Simulation summary

Within MACE-MPA-0 (machine-learned potential), the potassium gallium hydride KGaH$_4$ in F-43m is found to have a formation energy of -0.25 eV/atom.